Simulation summary

AgAlP2S6 (C2), at 300 K; r2SCAN+rVV10; lattice thermal conductivity along the a axis 1.7 W/(m K); κL,b 1.5 W/(m K); lattice thermal conductivity along the c axis 0.66 W/(m K)
NdZnAsO (P4/nmm), at 300 K; r²SCAN; lattice thermal conductivity along the a axis 7.7 W/(m K); κL,b 7.7 W/(m K); lattice thermal conductivity along the c axis 3.0 W/(m K)
BaMg2V2O8 (I41/acd), at 300 K; r²SCAN; lattice thermal conductivity κL 3.0 W/(m K); isotopically pure lattice thermal conductivity 3.1 W/(m K); κL at 100 nm grain size 2.4 W/(m K); lattice contribution to the thermal diffusivity 1.2 mm²/s; heat capacity at constant volume (Cv) 2.44 MJ/(m³ K); Cv-weighted anharmonic phonon linewidth as % of frequency 1.8
alpha-Fe6Ga5, at 300 K; r²SCAN (remark: metallic, and in good metals electrons carry most of the heat; the lattice part leaves out scattering by electrons, so may be too high); lattice thermal conductivity κL 2.3 W/(m K); isotopically pure lattice thermal conductivity 2.3 W/(m K); κL at 100 nm grain size 1.9 W/(m K); lattice contribution to the thermal diffusivity 0.78 mm²/s; heat capacity at constant volume (Cv) 2.94 MJ/(m³ K); Cv-weighted anharmonic phonon linewidth as % of frequency 2.3
YAuSnS3 (Pnma), at 600 K; r²SCAN; lattice thermal conductivity along the a axis 0.53 W/(m K); κL,b 0.87 W/(m K); lattice thermal conductivity along the c axis 0.59 W/(m K)
BaRhF5 (P212121), at 300 K; r²SCAN; lattice thermal conductivity along the a axis 1.3 W/(m K); κL,b 1.4 W/(m K); lattice thermal conductivity along the c axis 1.3 W/(m K)
K2Na2CeO4 (C2/m), at 600 K; r²SCAN; lattice thermal conductivity κL 2.1 W/(m K); isotopically pure lattice thermal conductivity 2.1 W/(m K); κL at 100 nm grain size 1.8 W/(m K); lattice contribution to the thermal diffusivity 0.95 mm²/s; heat capacity at constant volume (Cv) 2.25 MJ/(m³ K); Cv-weighted anharmonic phonon linewidth as % of frequency 7.4
SrUO4 (R-3m), at 600 K; r²SCAN; lattice thermal conductivity along the a axis 4.2 W/(m K); κL,b 4.2 W/(m K); lattice thermal conductivity along the c axis 4.3 W/(m K)
K6CoS4 (P63mc), at 300 K; r2SCAN+rVV10; lattice thermal conductivity along the a axis 1.4 W/(m K); κL,b 1.4 W/(m K); lattice thermal conductivity along the c axis 1.5 W/(m K)
CdZnSeS (P3m1), at 300 K; r²SCAN; lattice thermal conductivity along the a axis 5.7 W/(m K); κL,b 5.7 W/(m K); lattice thermal conductivity along the c axis 6.5 W/(m K)
SrCa5O6 (C2/m), at 300 K; r²SCAN; lattice thermal conductivity along the a axis 9.2 W/(m K); κL,b 8.2 W/(m K); lattice thermal conductivity along the c axis 9.5 W/(m K)
BaGeN2 (Cmce), at 300 K; r²SCAN; lattice thermal conductivity along the a axis 4.1 W/(m K); κL,b 1.9 W/(m K); lattice thermal conductivity along the c axis 4.2 W/(m K)